Formula, Space group, System, Functional, Remark, Result
MnF4, Cmce, -, r2SCAN+U+rVV10, -, E_exfol 17.5 meV/Å²; E_exfoliation 41 meV/atom; monolayer E_vac − E_VBM 10.18 eV; electron affinity of an isolated layer 8.71 eV
As0.17Se0.83 glass, -, -, r2SCAN+rVV10, a learned potential made the glass, density (d) 4.292 g/cm³; elastic modulus (E) 12.550 GPa; mean coordination number ⟨r⟩ 2.171; average distance between bonded atoms 2.388 angstrom; formation energy per atom (E_form) 0.041 eV atom⁻¹
tetragonal LaCuAuGe2 (lanthanum copper gold germanide), "I-4m2, no. 119", -, DFT-r2SCAN, -, theoretical density 9.26 g/cm³
hexagonal intermetallic NbFeAl, "P-62m, no. 189", -, DFT-r2SCAN, -, average Bader volume of Nb 15.5 Å3; average Bader volume of Fe 19.0 Å3; average Bader volume of Al 9.4 Å3
cubic AlCr4Se8 (aluminum chromium selenide), "F-43m, no. 216", -, DFT-r2SCAN, -, phonon cut-off frequency ν_max 343 cm-1; mean vibrational frequency 175 cm-1; Debye temperature from the first moment of the phonon density of states 335 K; maximum phonon gap 52 cm-1; zero-point energy 32.5 meV/atom; gravimetric heat capacity at constant volume (298 K) 0.349 J/g·K
triclinic C40H24N2Ni2O10, "P-1, no. 2", -, r2SCAN+rVV10 shifted to the HSE06 gap, -, static refractive index n(0) 1.73; electronic dielectric constant 2.98; real part of the complex refractive index at 589 nm 1.77; long-wavelength birefringence 0.242; double refraction for 589 nm light 0.268; Abbe coefficient 22
RhP3, Im-3, "(211) surface, ending in 2 Rh over P and, on the other side, ending in P over P, P and P", DFT-r2SCAN, -, "average surface energy 1.64 J/m2; average of the principal surface stresses (mean of both faces, tension positive) 0.3 N/m"
amorphous Nb26Pb16Te58 oxide, -, -, DFT-r2SCAN, a learned potential made the glass, ε_s 24.504
monoclinic CdSnZn2Te4 (cadmium tin zinc telluride), "C2/m, no. 12", -, DFT-HSE06, -, lowest ω_opt(Γ) (< 0 if imaginary) 21.67 cm-1
monoclinic intermetallic MgNi11, "C2/m, no. 12", -, DFT-r2SCAN, -, average Mg Bader charge 1.59 e; average Ni Bader charge -0.14 e
cubic intermetallic ScAgZnIn, "F-43m, no. 216", -, DFT-r2SCAN, "metallic, and in good metals electrons carry most of the heat", "B/G ratio 2.78; longitudinal sound velocity 4.21 km/s; transverse acoustic velocity 2.08 km/s; average elastic wave velocity v_m 2.33 km/s; characteristic Debye temperature Θ 262 K; κ_ph,min 0.66 W/(m K)"
orthorhombic ordered Sb2Se1.5S1.5, "Pmc21, no. 26", Se self-interstitial, r2SCAN+rVV10 with HSE06 band edges, further charges may be stable, unpaired electron number in the q = +4 state 0.00; unpaired electron number in the q = +3 state 1; unpaired electron number in the q = 0 state 0.00; unpaired electron number in the q = -2 state 0.00
MgBeSi2P4, I-4, -, DFT-r2SCAN, signs depend on the cell's orientation, SHG tensor component d14 -34.1 pm/V; SHG tensor component d31 6.35 pm/V
monoclinic Na2FeIrO6 (sodium iron iridium oxide), "Cm, no. 8", -, DFT-HSE06, -, magnitude of the largest Fe magnetic moment within atomic spheres 3.95 μ_B; magnitude of the largest Ir magnetic moment within atomic spheres 0.74 μ_B; magnitude of the largest O magnetic moment within atomic spheres 0.31 μ_B
KSnS2Cl, Pnma, -, DFT-r2SCAN, -, bulk modulus B_0 30 GPa
monoclinic Sc2RuSi2 (scandium ruthenium silicide), "C2/m, no. 12", "(010) face, top layer Sc2RuSi2, then Sc2RuSi2", DFT-r2SCAN, -, work function Φ 4.11 eV